Computed values

Formula & Symmetry & Case & Theory & 50% thermal conductivity accumulation frequency [cm⁻¹] & 90% thermal conductivity accumulation frequency [cm⁻¹] \\
\hline
beta-OsP4 & P-1 & at 600 K & DFT-r2SCAN & 74 & 137 \\
barium nitridoborate (Ba$_{3}$B$_{2}$N$_{4}$) & #19 & calculated at 300 K & DFT-r2SCAN & 33 & 99 \\